Computed values

At the r²SCAN level, SrAuAl (Pnma, #62) shows a unit cell volume (Z = 4) of 282.9 Å³.

According to r²SCAN, YAgNiB2C (I-4m2, #119) has a conventional cell volume of 146.7 Å³, a number of formula units Z of 2 and a volume per atom of 12.23 Å³.

According to r²SCAN, GaSi3N5 (Pna21) has a unit cell volume (Z = 4) of 391.3 Å³.

According to SOGGA, Hg2Zn4S3Se3 (P3m1, #156) has a unit cell volume (Z = 1) of 270.6 Å³ and a volume per atom of 22.55 Å³.

At the r2SCAN+U level, NaMnBO3 (C2/c, #15) shows a volume of the conventional unit cell (Z = 4) of 258.7 Å³.

At the rev-vdW-DF2 level, Sn3PtS2Se6 (P2/m, #10) shows a unit-cell volume (12 atoms) of 291.1 Å³.

According to PET-OMat-S (machine-learned potential), In6Al2N4As3P (Cm) has a unit cell volume (32 atoms) of 722.7 Å³.

According to r²SCAN, RbIrF6 (R-3m) has a cell volume V (hexagonal axes, 24 atoms) of 392.3 Å³.

According to r²SCAN, Ag2BeSiO4 (I-4, #82) has a unit cell volume of 177.6 Å³, a number of atoms in the cell of 16 and a volume per atom of 11.10 Å³.

At the GGA-PBEsol level, Zr3GeSi2N8 (Pm) shows a volume of the conventional unit cell (14 atoms) of 188.0 Å³.

At the GGA-PBEsol level, TlInAs2 (P4/mmm, #123) shows a unit-cell volume of 96.93 Å³ and a number of atoms in the cell of 4.

According to r2SCAN+U, quadruple perovskite LaCu3Mn4O12 has a unit cell volume of 392.4 Å³ and a number of formula units Z of 2.

According to r²SCAN, Sc2InN (R-3m) has a unit cell volume (hexagonal axes, 12 atoms) of 206.4 Å³.

At the rVV10 level, C14H24Pb2 (C2/m, #12) shows a conventional cell volume of 874.0 Å³ and a number of formula units Z of 2.

At the r2SCAN+rVV10 level, Mg3TiO2(BO3)2 (Pmc21, #26) shows a volume of the conventional unit cell (28 atoms) of 267.4 Å³.

At the r²SCAN level, SrCeH4 (P4/mmm, #123) shows a unit-cell volume (6 atoms) of 92.10 Å³.

According to r²SCAN, LiMg3Ga8 (P3m1, #156) has a unit cell volume (Z = 1) of 218.9 Å³ and a volume per atom of 18.24 Å³.

At the SG4 level, Cs2CeBr6 (P-3m1) shows a unit-cell volume of 341.4 Å³ and a number of formula units Z of 1.

According to GFN1-xTB (tight binding), wurtzite GaN (P63mc) has a unit cell volume (4 atoms) of 51.84 Å³.

At the PET-MAD-S 1.6 (machine-learned potential) level, MgLi2SiS4 (P1, #1) shows a cell volume of 334.1 Å³ and a number of atoms in the cell of 16.

According to GGA-PBEsol, LaAg2Zn (R-3m, #166) has a unit cell volume (hexagonal axes) of 261.5 Å³ and a number of formula units Z of 3.

At the r2SCAN+rVV10 level, Li2ZnIn2S5 (P-1, #2) shows a volume of the unit cell of 358.6 Å³ and a number of atoms in the cell of 20.

At the SevenNet-0+D3(BJ) (machine-learned potential) level, ordered Cs0.5Rb0.5H (P4/mmm, #123) shows a unit cell volume of 117.1 Å³ and a number of atoms in the cell of 4.

At the GGA-PBEsol level, Mo2TaNbC4 (Pmm2) shows a unit cell volume of 84.51 Å³ and a number of formula units Z of 1.